Task: estimate the r2SCAN+rVV10 result for Ra2PI (R-3m).
Answer: field gradient Vzz (Ra) 8.06 ×10²¹ V/m², field gradient's asymmetry (Ra) 0.00, field gradient Vzz (P) 1.00 ×10²¹ V/m², field gradient's asymmetry (P) 0.00, field gradient Vzz (I) 1.69 ×10²¹ V/m² and field gradient's asymmetry (I) 0.00

Task: estimate the DFT-r2SCAN result for TlHg3F7 (C2/m).
Answer: hole mass (at 2° from c) 1.7 m_e, hole mass (at 2° from the normal to the bc plane) 3.4 m_e and hole mass (along b) 6.0 m_e

Q: What does DFT-r2SCAN give for La3Ru2Ge3 (C2/m) (on the lattice of La3Ru2Sn3)?
A: The mean distance to the nearest neighbour is 2.777 Å and the mean distance from the Ge site to its first shell of neighbours is 3.244 Å.

Q: What does r2SCAN+rVV10 give for 1L-GeSe supported on Pd (100) (remark: the sheet didn't stay whole)?
A: The unrelaxed work of separation is 3.083 J/m², the work function of the contact is 5.175 eV and the change of vacuum level on adding the sheet is -0.971 eV.

Task: estimate the r2SCAN with HSE06 band edges result for K vacancy in KNd(SO4)2·H2O (P21/c) (remark: further charges may be stable).
Answer: zero phonon line (electron capture at charge 0) 5.80 eV, relaxation energy (electron capture at charge 0) 1.97 eV, mean phonon energy (electron capture at charge 0) 74 meV, classical barrier to nonradiative capture (electron capture at charge 0) 1.86 eV, emission peak if radiative (electron capture at charge 0) 3.83 eV and emission width at 300 K (electron capture at charge 0) 0.95 eV

Task: estimate the DFT-r2SCAN result for Mg2Zn15Ga2 (R-3m).
Answer: states at the Fermi level per eV per atom of its element (Zn 3d) 0.007, states at the Fermi level per eV per atom of its element (Ga 4s) 0.069 and states at the Fermi level per eV per atom of its element (Ga 4p) 0.38

Q: What does DFT-r2SCAN give for PbBiO2At (I4mm)?
A: The energy above hull is 0.0 meV/atom, the density is 9.32 g/cm³ and the formation energy with spin-orbit coupling is -0.955 eV/atom.

Task: estimate the r2SCAN with hybrid band edges result for Al0.7Sr0.3O1.35/GaN (remark: a learned potential made the glass; this method failed a lab check: barrier for electrons).
Answer: electron barrier 2.21 eV

Q: What does DFT-r2SCAN give for Zr2CrAl3 (P63/mmc)?
A: The states at the Fermi level per eV per atom of its element (Zr 4d) is 0.80, the states at the Fermi level per eV per atom of its element (Cr 3d) is 0.75 and the states at the Fermi level per eV per atom of its element (Al 3p) is 0.17.

Task: estimate the DFT-r2SCAN result for MgTi4InC2 (P-6m2).
Answer: quadrupole coupling size (In) 447 MHz, highest NQR line (In) 74.4 MHz, field gradient Vzz (C) 0.23 ×10²¹ V/m² and field gradient's asymmetry (C) 0.00

Q: What does DFT-r2SCAN give for Y3Mg3CuAuZn (P-6)?
A: The bulk modulus is 66 GPa.

Q: What does DFT-r2SCAN give for V2MnCo3Ga2 (Pn-3m)?
A: The site moments (V) is 0.55 μB, the site moments (Mn) is -2.17 μB and the site moments (Co) is 1.09 μB.